First-principles data

According to r2SCAN with HSE06 band edges, a Ni-for-vanadium substitution in V₂Bi₄O₁₁ [P1̄] has a zero phonon line (hole capture at charge -3) of 1.85 eV, a relaxation energy (hole capture at charge -3) of 0.77 eV, a mean phonon energy (hole capture at charge -3) of 55 meV, a classical barrier to nonradiative capture (hole capture at charge -3) of 0.38 eV, an emission peak if radiative (hole capture at charge -3) of 1.08 eV and an emission width at 300 K (hole capture at charge -3) of 0.54 eV.
According to r2SCAN + spin-orbit coupling, free holes in TaLi₂O₃ [C2/m] (remark: The undoped crystal's own electrons and holes change the coefficient by 10 μV/K or more up to 10¹⁸ per cm³ at 600 K and up to 10¹⁹ at 900 K, and the second set's often at heavier doping and lower temperature too. Those values hang on the gap, and on giving electrons and holes the same relaxation time. r2SCAN usually makes a gap too narrow. HSE06 gives these bands a gap of 1.46 eV) has a highest power factor over relaxation time (300 K) of 7.8 ×10¹⁰ W/(m K² s), a highest power factor over relaxation time (600 K) of 21 ×10¹⁰ W/(m K² s) and a highest power factor over relaxation time (900 K) of 31 ×10¹⁰ W/(m K² s).
At the r2SCAN + spin-orbit coupling level, electrons in SrSiO3 [P-1] shows a highest power factor over relaxation time (300 K) of 2.9 ×10¹⁰ W/(m K² s), a highest power factor over relaxation time (600 K) of 7.9 ×10¹⁰ W/(m K² s) and a highest power factor over relaxation time (900 K) of 14 ×10¹⁰ W/(m K² s).
At the r2SCAN+rVV10 level, C₂H₃ClCu₂N₄S [C2/c] shows a quadrupole coupling size (Cl) of 7.57 MHz and a highest NQR line (Cl) of 3.81 MHz.
At the r2SCAN level, Ti3Pd2Zn3 [Immm] shows a resistivity times mean free path along worst axis of 54.1 ×10⁻¹⁶ Ω m².
According to r2SCAN, Ag₂BaSi₂ [I4/mmm] has a lowest optical phonon at the zone centre (negative if imaginary) of 64.62 cm⁻¹.
At the r2SCAN+U level, NiNaFr₂F₆ [I4/mmm] shows a sizes of spin moments (with spin-orbit coupling, Ni) of 0.93 μB and a net spin moment (with spin-orbit coupling) of 1.00 μB per formula unit.
At the HSE06 level, a neutral Bi-on-Sn antisite (site 1 of 2) in LiSn2BiSe4 [P2/m] (32-atom cell) shows a calculated gap between filled and empty levels of 0.000 eV.